First-principles data

Fe2CaNaSi4O12 in P1 | r²SCAN+U | average net Bader charge per Na atom 0.89 e | average net Bader charge per Ca atom 1.63 e | average net Bader charge per Fe atom 1.77 e | average net Bader charge per Si atom 3.32 e | average net Bader charge per O atom -1.61 e
AuAg3 in Pmmn | r²SCAN | average net Bader charge per Ag atom 0.12 e | average net Bader charge per Au atom -0.36 e
Sc3RhGa5 in P-62m | r²SCAN | average net Bader charge per Sc atom 1.53 e | average net Bader charge per Rh atom -1.40 e | average net Bader charge per Ga atom -0.64 e
SnGeS3 in P21/c | r²SCAN+rVV10 | average net Bader charge per Sn atom 1.12 e | average net Bader charge per Ge atom 1.42 e | average net Bader charge per S atom -0.85 e